Crystal, Space group, Functional, Result
fluorite zirconia, -, DFT-LDA, unit cell volume 127.5 Å³; number of formula units Z 4
MgY₂Pd₃, "P4/mmm, no. 123", HSE, unit cell volume 118.9 Å³; number of atoms in the cell 6; volume per atom 19.82 Å³
BaPtTeO₆, "P312, no. 149", r²SCAN, unit cell volume (9 atoms) 139.5 Å³; volume per atom 15.50 Å³
PrPtSi, "I4₁md, no. 109", GGA-PBE, unit cell volume (12 atoms) 262.3 Å³